Calculated properties

FrK2VO4 (I-42m)
functional: r2SCAN+U
K 3p orbital occupancy per atom: 6.0
occupied K 3p band center relative to the valence band maximum: -11.88 eV
V 3d orbital occupancy per atom: 3.0
occupied V 3d band center relative to the valence band maximum: -2.39 eV
O 2p orbital occupancy per atom: 5.0
occupied O 2p band center relative to the valence band maximum: -1.35 eV

Ba2Au6GaGe (Immm)
functional: DFT-r2SCAN
Ga 4p orbital occupancy per atom: 2.9
barycentre of the filled part of the Ga 4p band referenced to the Fermi energy: -3.45 eV
Ge 4s orbital occupancy per atom: 1.6
barycentre of the filled part of the Ge 4s band referenced to the Fermi energy: -9.55 eV
Ge 4p orbital occupancy per atom: 3.4
barycentre of the filled part of the Ge 4p band referenced to the Fermi energy: -3.96 eV

Zr2BS (R-3m)
functional: DFT-r2SCAN
Zr 4d orbital occupancy per atom: 2.9
barycentre of the filled part of the Zr 4d band referenced to the Fermi energy: -3.07 eV
B 2p orbital occupancy per atom: 2.6
barycentre of the filled part of the B 2p band referenced to the Fermi energy: -2.09 eV
S 3p orbital occupancy per atom: 4.6
barycentre of the filled part of the S 3p band referenced to the Fermi energy: -5.17 eV

Zr4RhGe (I422)
functional: DFT-r2SCAN
Ge 4p orbital occupancy per atom: 3.1
barycentre of the filled part of the Ge 4p band referenced to the Fermi energy: -3.13 eV

Ca2CdUS6 (R3)
functional: r2SCAN+rVV10
Cd 4d orbital occupancy per atom: 10
occupied Cd 4d band center relative to the valence band maximum: -7.40 eV
U 6d orbital occupancy per atom: 2.9
U 5f orbital occupancy per atom: 2.8
occupied U 5f band center relative to the valence band maximum: -0.93 eV
S 3p orbital occupancy per atom: 4.8

Pd6AgBi2 (C2/m)
functional: DFT-r2SCAN
Pd 4d orbital occupancy per atom: 9.4
barycentre of the filled part of the Pd 4d band referenced to the Fermi energy: -2.59 eV
Ag 4d orbital occupancy per atom: 9.8
barycentre of the filled part of the Ag 4d band referenced to the Fermi energy: -4.71 eV
Bi 6s orbital occupancy per atom: 1.7
barycentre of the filled part of the Bi 6s band referenced to the Fermi energy: -11.23 eV

Y4ZnBi (F-43m)
functional: DFT-r2SCAN
Bi 6p orbital occupancy per atom: 3.8
barycentre of the filled part of the Bi 6p band referenced to the Fermi energy: -2.96 eV

La2OSe2 (P21/c)
functional: DFT-r2SCAN
La 5d orbital occupancy per atom: 1.5
occupied La 5d band center relative to the valence band maximum: -2.59 eV
La 4f orbital occupancy per atom: 0.2
occupied La 4f band center relative to the valence band maximum: -1.63 eV
O 2p orbital occupancy per atom: 4.7
occupied O 2p band center relative to the valence band maximum: -2.86 eV